| formula | space group | system | theory | binding energy of one added H atom [eV] | volume that one added H atom takes up [Å³] | change of the cell's net moment with one H atom added [μB] |
|---|---|---|---|---|---|---|
| ordered Hf₀.₅Ti₀.₅C | R3̄m | hydrogen at an interstitial site (Hᵢ) | DFT-r2SCAN | -0.62 | 2.8 | 0.00 |